{"formula": "Ga4GeSb2Te", "sg": "I-4", "case": "temperature: 900, bands: hse06, carriers: electrons, doping: 19", "xc": "strained cells' levels (r2SCAN, without spin-orbit coupling)", "electrons' deformation potential [eV]": 6.7}
{"formula": "AgBi2Se3Cl", "sg": "P21/m", "xc": "strained cells' levels (r2SCAN, without spin-orbit coupling)", "electrons' deformation potential [eV]": 1.8}
{"formula": "CsNbW2Se6", "sg": "P-62m", "case": "temperature: 600, bands: hse06, carriers: electrons, doping: 19", "xc": "strained cells' levels (r2SCAN, without spin-orbit coupling)", "electrons' deformation potential [eV]": 4.3}
{"formula": "HgAs2", "sg": "P43212", "xc": "strained cells' levels (r2SCAN, without spin-orbit coupling)", "electrons' deformation potential [eV]": 1.1}